First-principles data

Formula	Space group	Method	Result
LaMgSn₂	P4/mmm	r²SCAN	unit cell volume (4 atoms) 107.9 Å³; volume per atom 26.98 Å³
HgIn2S4	Fd-3m	HSE06	unit cell volume 1303 Å³; number of atoms in the cell 56; volume per atom 23.26 Å³
NaCaSeCl	R3m	GGA-PBEsol	unit cell volume (hexagonal axes, 12 atoms) 298.5 Å³; volume per atom 24.87 Å³
perovskite KCoF3	Pm-3m	BEEF-vdW	unit cell volume (5 atoms) 72.35 Å³
TiTaC	Pnma	r²SCAN	unit cell volume (Z = 4) 161.3 Å³; volume per atom 13.44 Å³
MnSnO₃(OH)	Cc	r2SCAN+rVV10	unit cell volume (28 atoms) 273.8 Å³
Al₄TeSeS₂	P3m1	LDA	unit cell volume 189.7 Å³; number of atoms in the cell 8; volume per atom 23.71 Å³
Y₅H₇Se₄	R3m	r2SCAN+rVV10	unit cell volume (hexagonal axes) 703.2 Å³; number of atoms in the cell 48
antifluorite Li₂O	-	LDA	unit cell volume (Z = 4) 90.57 Å³
B₂Al₂N₃As	Cmm2	MACE-MPA-0 (machine-learned potential)	unit cell volume (16 atoms) 168.8 Å³
BiTeSe	C2/m	r2SCAN+rVV10	unit cell volume (12 atoms) 372.6 Å³
Sc₂InN₃	I4/mmm	GGA-PBE	unit cell volume 144.4 Å³; number of atoms in the cell 12; volume per atom 12.03 Å³
MgMoO4	Cmcm	SCAN	unit cell volume 307.7 Å³; number of formula units Z 4
Hg₂Cd₃S₄Se	R3m	GGA-PBEsol	unit cell volume (hexagonal axes) 773.2 Å³; number of atoms in the cell 30
Fe5PtPd3Ni	P4mm	r²SCAN	unit cell volume 132.8 Å³; number of formula units Z 1
FePt6Ag	P4/mmm	r²SCAN	unit cell volume 121.1 Å³; number of formula units Z 1